First-principles data

compound  space group  functional  result
TaNbV2Ni2  Amm2  r2SCAN  electrons per atom (filled shells, Ta 5d) 4.1; band centre from the Fermi level (filled shells, Ta 5d) -2.21 eV; electrons per atom (filled shells, Nb 4d) 4.4; band centre from the Fermi level (filled shells, Nb 4d) -2.05 eV; electrons per atom (filled shells, V 3d) 4.0; band centre from the Fermi level (filled shells, V 3d) -1.81 eV
Sc5Rh2Pt  I4/mcm  r2SCAN  electrons per atom (filled shells, Sc 3d) 1.7; band centre from the Fermi level (filled shells, Sc 3d) -2.09 eV; electrons per atom (filled shells, Rh 4d) 8.5; band centre from the Fermi level (filled shells, Rh 4d) -2.96 eV; electrons per atom (filled shells, Pt 5d) 9.0; band centre from the Fermi level (filled shells, Pt 5d) -3.63 eV